DFT results

CaGe(SO4)3 [R3c]; r2SCAN meta-GGA; average Bader volume per Ca atom 12.7 Å3; average Bader volume per Ge atom 6.1 Å3; average Bader volume per S atom 3.4 Å3; average Bader volume per O atom 15.1 Å3
Sr2ZnSi2 [C2/m]; r2SCAN meta-GGA; average Bader volume per Sr atom 20.6 Å3; average Bader volume per Zn atom 22.6 Å3; average Bader volume per Si atom 31.7 Å3
tetragonal VHfGe [No. 139]; r2SCAN meta-GGA; average Bader volume per Hf atom 15.3 Å3; average Bader volume per V atom 12.7 Å3; average Bader volume per Ge atom 21.9 Å3
monoclinic BiAuMg3 [No. 11]; r2SCAN meta-GGA; average Bader volume per Mg atom 8.0 Å3; average Bader volume per Au atom 37.5 Å3; average Bader volume per Bi atom 55.1 Å3
monoclinic Cu3Ni2Ti2 [No. 12]; r2SCAN meta-GGA; average Bader volume per Ti atom 9.6 Å3; average Bader volume per Ni atom 13.9 Å3; average Bader volume per Cu atom 13.2 Å3
tetragonal AuCu4Ca2Ge3 [No. 115]; r2SCAN meta-GGA; average Bader volume per Ca atom 13.7 Å3; average Bader volume per Cu atom 15.6 Å3; average Bader volume per Au atom 23.3 Å3; average Bader volume per Ge atom 21.0 Å3
tetragonal GaPt2ScCa [No. 119]; r2SCAN meta-GGA; average Bader volume per Ca atom 14.0 Å3; average Bader volume per Sc atom 10.9 Å3; average Bader volume per Pt atom 29.5 Å3; average Bader volume per Ga atom 17.3 Å3
orthorhombic Ir2Rh3La2B4 [No. 69]; r2SCAN meta-GGA; average Bader volume per La atom 19.5 Å3; average Bader volume per Rh atom 16.4 Å3; average Bader volume per Ir atom 17.6 Å3; average Bader volume per B atom 8.6 Å3